Crystal; Symmetry; Method; Result
tin silicide (SnSi5); P3m1; PBEsol; "cell volume 133.1 Å³; number of atoms in the cell 6"
rubidium mercury beryllium bromide (Rb2HgBe2Br6); P-1; r2SCAN+rVV10; "unit cell volume 353.8 Å³; number of atoms in the cell 11"
LiZn4AuSi4F30; P-1; r2SCAN+rVV10; volume of the conventional unit cell (Z = 1) 432.4 Å³
F4Ga2O10S3; Cm; r2SCAN+rVV10; "unit-cell volume (Z = 2) 476.5 Å³; volume per atom 12.54 Å³"